First-principles data

## CrSnVO6 [P42nm, tetragonal]
r²SCAN+U results
Néel point: 27 K
TMF: 35 K
TCW: 23 K
energy width of the spin-wave spectrum: 8.6 meV
highest magnon speed: 1.2 km/s